Calculated properties

Q: What does GFN1-xTB (tight binding) give for ordered In₀.₅Al₀.₅P₀.₅As₀.₅ (P4̄m2)?
A: The unit cell volume (8 atoms) is 191.3 Å³.

Task: estimate the r²SCAN result for AgHg2AlTe4 (I-42m).
Answer: unit cell volume (16 atoms) 528.6 Å³ and volume per atom 33.04 Å³